formula & symmetry & functional & remark & polycrystalline P-wave velocity [km s⁻¹] & v_t (polycrystal) [km s⁻¹] & Θ_D (elastic) [K] \\
\hline
iron gallium nitride (Fe6Ga2N) & Fm-3m & DFT (PBEsol) & doubtful: the cell is unstable against strain in DFT & 6.294 & 3.013 & 459.5 \\